Calculated properties

* KMg₄BiAs₂ (potassium magnesium bismuth arsenide) [No. 166]: r2SCAN+rVV10 total magnetic moment 0.00 μB per formula unit
* Mg8Cd7GeSe8S8 [Cm]: HSEsol net moment per formula unit 0.00 μB
* Fe₄S₃Te [No. 99]: vdW-DF net moment 0.07 μB/formula unit
* cesium manganese trichloride (CsMnCl₃) [No. 166]: r2SCAN+rVV10 total spin moment per formula unit 0.00 μB
* MnAg₃S₄ (manganese silver sulfide) [No. 121]: r2SCAN+SOC magnetic moment 2.00 μB/formula unit
* Ti₂CuBe₃ intermetallic [No. 194]: DFT-r2SCAN total spin moment 2.66 μB/formula unit
* Ta₂BSe₂ [No. 166]: r2SCAN+rVV10 magnetic moment 0.00 μB per formula unit
* SrAg₂Se₂ (strontium silver selenide) [No. 164]: r2SCAN+rVV10 magnetic moment 0.00 μB/formula unit
* GdSnO (gadolinium tin oxide) [No. 129]: optB86b-vdW+U (remark: other calculations of this phase find no net moment) total magnetic moment per formula unit 7.01 μB
* LiSrBi [F-43m]: DFT-r2SCAN net magnetic moment 0.00 μB/formula unit
* Cr₅Co₁₀In₄Bi intermetallic [No. 166]: DFT-PBE (remark: another spin order may be lower) magnetic moment 17.56 μB per formula unit
* PbAuBr₃ (lead gold bromide) [No. 14]: r2SCAN+rVV10 magnetic moment per formula unit 0.00 μB